AgAuP3 [C2/m], holes; HSE06 + SOC; highest power factor over relaxation time (300 K): 3.7 ×10¹⁰ W/(m K² s); highest power factor over relaxation time (600 K): 13 ×10¹⁰ W/(m K² s); highest power factor over relaxation time (900 K): 27 ×10¹⁰ W/(m K² s)
Ag2BeSnS4 [I-4], holes; HSE06 + SOC; highest power factor over relaxation time (300 K): 29 ×10¹⁰ W/(m K² s); highest power factor over relaxation time (600 K): 50 ×10¹⁰ W/(m K² s); highest power factor over relaxation time (900 K): 57 ×10¹⁰ W/(m K² s)
bismuth titanate [Cc], holes; HSE06 + SOC; highest power factor over relaxation time (300 K): 8.5 ×10¹⁰ W/(m K² s); highest power factor over relaxation time (600 K): 11 ×10¹⁰ W/(m K² s); highest power factor over relaxation time (900 K): 13 ×10¹⁰ W/(m K² s)
BaS4O13 [C2/c], electrons; HSE06 + SOC; highest power factor over relaxation time (300 K): 3.4 ×10¹⁰ W/(m K² s); highest power factor over relaxation time (600 K): 8.3 ×10¹⁰ W/(m K² s); highest power factor over relaxation time (900 K): 12 ×10¹⁰ W/(m K² s)
BiRhTeO6 [P-31c], electrons; r2SCAN + SOC (remark: The undoped crystal's own electrons and holes change the coefficient by 10 μV/K or more up to 10¹⁸ per cm³ at 900 K, and the second set's often at heavier doping and lower temperature too. Those values hang on the gap, and on giving electrons and holes the same relaxation time. r2SCAN usually makes a gap too narrow. HSE06 gives these bands a gap of 2.36 eV); highest power factor over relaxation time (300 K): 15 ×10¹⁰ W/(m K² s); highest power factor over relaxation time (600 K): 31 ×10¹⁰ W/(m K² s); highest power factor over relaxation time (900 K): 39 ×10¹⁰ W/(m K² s)
ZnTe [Cmcm], holes; r2SCAN + SOC (remark: The undoped crystal's own electrons and holes change the coefficient by 10 μV/K or more up to 10²¹ per cm³ at 300 K, up to 10²¹ at 600 K and up to 10²¹ at 900 K, and the second set's often at heavier doping and lower temperature too. Those values hang on the overlap, and on giving electrons and holes the same relaxation time. r2SCAN can close a real gap); highest power factor over relaxation time (300 K): 2.0 ×10¹⁰ W/(m K² s); highest power factor over relaxation time (600 K): 7.0 ×10¹⁰ W/(m K² s); highest power factor over relaxation time (900 K): 12 ×10¹⁰ W/(m K² s)
AgAsSe2 [R-3m], holes; HSE06 + SOC; highest power factor over relaxation time (300 K): 64 ×10¹⁰ W/(m K² s); highest power factor over relaxation time (600 K): 150 ×10¹⁰ W/(m K² s); highest power factor over relaxation time (900 K): 220 ×10¹⁰ W/(m K² s)
In2S5 [Cc], holes; HSE06 + SOC; highest power factor over relaxation time (300 K): 11 ×10¹⁰ W/(m K² s); highest power factor over relaxation time (600 K): 19 ×10¹⁰ W/(m K² s); highest power factor over relaxation time (900 K): 23 ×10¹⁰ W/(m K² s)
BaSrZnAs2 [Cmc21], holes; r2SCAN + SOC (remark: The undoped crystal's own electrons and holes change the coefficient by 10 μV/K or more up to 10¹⁸ per cm³ at 900 K, and the second set's often at heavier doping and lower temperature too. Those values hang on the gap, and on giving electrons and holes the same relaxation time. r2SCAN usually makes a gap too narrow. HSE06 gives these bands a gap of 1.08 eV); highest power factor over relaxation time (300 K): 5.1 ×10¹⁰ W/(m K² s); highest power factor over relaxation time (600 K): 16 ×10¹⁰ W/(m K² s); highest power factor over relaxation time (900 K): 28 ×10¹⁰ W/(m K² s)
strontium aluminosilicate [C2/c], holes; HSE06 + SOC (remark: The holes are so heavy that they may hop rather than move in bands, which the calculation assumes); highest power factor over relaxation time (300 K): 4.5 ×10¹⁰ W/(m K² s); highest power factor over relaxation time (600 K): 4.2 ×10¹⁰ W/(m K² s); highest power factor over relaxation time (900 K): 5.4 ×10¹⁰ W/(m K² s)
YBiO4 [I41/a], electrons; HSE06 + SOC; highest power factor over relaxation time (300 K): 2.6 ×10¹⁰ W/(m K² s); highest power factor over relaxation time (600 K): 7.0 ×10¹⁰ W/(m K² s); highest power factor over relaxation time (900 K): 12 ×10¹⁰ W/(m K² s)
BaNb2O6 [Pbam], electrons; r2SCAN + SOC; highest power factor over relaxation time (300 K): 8.1 ×10¹⁰ W/(m K² s); highest power factor over relaxation time (600 K): 24 ×10¹⁰ W/(m K² s); highest power factor over relaxation time (900 K): 41 ×10¹⁰ W/(m K² s)
SrAl2(P2O7)2 [P-1], electrons; r2SCAN + SOC; highest power factor over relaxation time (300 K): 3.3 ×10¹⁰ W/(m K² s); highest power factor over relaxation time (600 K): 8.7 ×10¹⁰ W/(m K² s); highest power factor over relaxation time (900 K): 15 ×10¹⁰ W/(m K² s)
Ag2MgSnS4 [I-4], holes; r2SCAN + SOC (remark: The undoped crystal's own electrons and holes change the coefficient by 10 μV/K or more up to 10¹⁸ per cm³ at 900 K, and the second set's often at heavier doping and lower temperature too. Those values hang on the gap, and on giving electrons and holes the same relaxation time. r2SCAN usually makes a gap too narrow. HSE06 gives these bands a gap of 1.94 eV); highest power factor over relaxation time (300 K): 11 ×10¹⁰ W/(m K² s); highest power factor over relaxation time (600 K): 28 ×10¹⁰ W/(m K² s); highest power factor over relaxation time (900 K): 40 ×10¹⁰ W/(m K² s)
cesium tetrachloroplatinate [P4/mmm], holes; HSE06 + SOC (remark: The holes are so heavy that they may hop rather than move in bands, which the calculation assumes); highest power factor over relaxation time (300 K): 3.6 ×10¹⁰ W/(m K² s); highest power factor over relaxation time (600 K): 4.6 ×10¹⁰ W/(m K² s); highest power factor over relaxation time (900 K): 4.6 ×10¹⁰ W/(m K² s)
strontium nitride chloride [R-3m], holes; HSE06 + SOC (remark: The holes are so heavy that they may hop rather than move in bands, which the calculation assumes); highest power factor over relaxation time (300 K): 15 ×10¹⁰ W/(m K² s); highest power factor over relaxation time (600 K): 22 ×10¹⁰ W/(m K² s); highest power factor over relaxation time (900 K): 25 ×10¹⁰ W/(m K² s)
lithium ammonium monofluorophosphate [P21/c], electrons; r2SCAN + SOC; highest power factor over relaxation time (300 K): 3.0 ×10¹⁰ W/(m K² s); highest power factor over relaxation time (600 K): 8.5 ×10¹⁰ W/(m K² s); highest power factor over relaxation time (900 K): 15 ×10¹⁰ W/(m K² s)
SrCaAgBi [F-43m], holes; HSE06 + SOC; highest power factor over relaxation time (with a coefficient of at least 100 microvolt per K, 300 K): 19 ×10¹⁰ W/(m K² s)
α-ZrNI [Pmmn], holes; HSE06 + SOC; highest power factor over relaxation time (300 K): 17 ×10¹⁰ W/(m K² s); highest power factor over relaxation time (600 K): 50 ×10¹⁰ W/(m K² s); highest power factor over relaxation time (900 K): 82 ×10¹⁰ W/(m K² s)
lithium nitride hydride [I41/a], holes; HSE06 + SOC; highest power factor over relaxation time (300 K): 25 ×10¹⁰ W/(m K² s); highest power factor over relaxation time (600 K): 38 ×10¹⁰ W/(m K² s); highest power factor over relaxation time (900 K): 41 ×10¹⁰ W/(m K² s)
CuAsS2 [Pnma], holes; r2SCAN + SOC (remark: The undoped crystal's own electrons and holes change the coefficient by 10 μV/K or more up to 10¹⁹ per cm³ at 600 K and up to 10²⁰ at 900 K, and the second set's often at heavier doping and lower temperature too. Those values, of which some even have their sign reversed, hang on the gap, and on giving electrons and holes the same relaxation time. r2SCAN usually makes a gap too narrow); highest power factor over relaxation time (300 K): 6.9 ×10¹⁰ W/(m K² s); highest power factor over relaxation time (600 K): 25 ×10¹⁰ W/(m K² s); highest power factor over relaxation time (900 K): 44 ×10¹⁰ W/(m K² s)
Ba4SbPO [I4mm], holes; r2SCAN + SOC (remark: The undoped crystal's own electrons and holes change the coefficient by 10 μV/K or more up to 10¹⁸ per cm³ at 900 K, and the second set's often at heavier doping and lower temperature too. Those values hang on the gap, and on giving electrons and holes the same relaxation time. r2SCAN usually makes a gap too narrow. HSE06 gives these bands a gap of 1.07 eV); highest power factor over relaxation time (with a coefficient of at least 100 microvolt per K, 300 K): 3.0 ×10¹⁰ W/(m K² s); highest power factor over relaxation time (with a coefficient of at least 100 microvolt per K, 600 K): 9.1 ×10¹⁰ W/(m K² s)
CaCdGe [P-62m], holes; r2SCAN + SOC (remark: The undoped crystal's own electrons and holes change the coefficient by 10 μV/K or more up to 10²⁰ per cm³ at 300 K, up to 10²⁰ at 600 K and up to 10²⁰ at 900 K, and the second set's often at heavier doping and lower temperature too. Those values, of which some even have their sign reversed, hang on the overlap, and on giving electrons and holes the same relaxation time. r2SCAN can close a real gap. HSE06 gives these bands no gap); highest power factor over relaxation time (300 K): 2.2 ×10¹⁰ W/(m K² s); highest power factor over relaxation time (600 K): 8.3 ×10¹⁰ W/(m K² s); highest power factor over relaxation time (900 K): 18 ×10¹⁰ W/(m K² s)
HgS [P63/m], holes; HSE06 + SOC; highest power factor over relaxation time (300 K): 5.1 ×10¹⁰ W/(m K² s); highest power factor over relaxation time (600 K): 12 ×10¹⁰ W/(m K² s); highest power factor over relaxation time (900 K): 17 ×10¹⁰ W/(m K² s)
AuInTe2 [I-42m], holes; r2SCAN + SOC; highest power factor over relaxation time (300 K): 22 ×10¹⁰ W/(m K² s); highest power factor over relaxation time (600 K): 37 ×10¹⁰ W/(m K² s); highest power factor over relaxation time (900 K): 42 ×10¹⁰ W/(m K² s)
YAl2N3 [Cmc21], holes; HSE06 + SOC; highest power factor over relaxation time (with a coefficient of at least 100 microvolt per K, 300 K): 7.6 ×10¹⁰ W/(m K² s)
Cu2MgSiSe4 [I-42m], electrons; HSE06 + SOC; highest power factor over relaxation time (with a coefficient of at least 100 microvolt per K, 300 K): 1.7 ×10¹⁰ W/(m K² s); highest power factor over relaxation time (with a coefficient of at least 100 microvolt per K, 600 K): 4.5 ×10¹⁰ W/(m K² s); highest power factor over relaxation time (with a coefficient of at least 100 microvolt per K, 900 K): 16 ×10¹⁰ W/(m K² s)
K4PbF6 [R-3c], electrons; HSE06 + SOC (remark: The electrons are so heavy that they may hop rather than move in bands, which the calculation assumes); highest power factor over relaxation time (300 K): 9.7 ×10¹⁰ W/(m K² s); highest power factor over relaxation time (600 K): 8.1 ×10¹⁰ W/(m K² s); highest power factor over relaxation time (900 K): 6.4 ×10¹⁰ W/(m K² s)
CaPb2UO6 [P21/c], electrons; r2SCAN + SOC (remark: The undoped crystal's own electrons and holes change the coefficient by 10 μV/K or more up to 10¹⁸ per cm³ at 900 K, and the second set's often at heavier doping and lower temperature too. Those values hang on the gap, and on giving electrons and holes the same relaxation time. r2SCAN usually makes a gap too narrow. HSE06 gives these bands a gap of 3.03 eV; The electrons are so heavy that they may hop rather than move in bands, which the calculation assumes); highest power factor over relaxation time (300 K): 3.4 ×10¹⁰ W/(m K² s); highest power factor over relaxation time (600 K): 2.6 ×10¹⁰ W/(m K² s); highest power factor over relaxation time (900 K): 2.0 ×10¹⁰ W/(m K² s)
CdZn7Se8 [F-43m], electrons; r2SCAN + SOC; highest power factor over relaxation time (300 K): 1.4 ×10¹⁰ W/(m K² s); highest power factor over relaxation time (600 K): 3.8 ×10¹⁰ W/(m K² s); highest power factor over relaxation time (900 K): 6.8 ×10¹⁰ W/(m K² s)
CaPdTe [P63/mmc], holes; HSE06 + SOC; highest power factor over relaxation time (with a coefficient of at least 100 microvolt per K, 300 K): 1.8 ×10¹⁰ W/(m K² s); highest power factor over relaxation time (with a coefficient of at least 100 microvolt per K, 600 K): 9.8 ×10¹⁰ W/(m K² s); highest power factor over relaxation time (with a coefficient of at least 100 microvolt per K, 900 K): 22 ×10¹⁰ W/(m K² s)
tungsten(VI) oxide [P-421m], electrons; r2SCAN + SOC; highest power factor over relaxation time (300 K): 13 ×10¹⁰ W/(m K² s); highest power factor over relaxation time (600 K): 27 ×10¹⁰ W/(m K² s); highest power factor over relaxation time (900 K): 41 ×10¹⁰ W/(m K² s)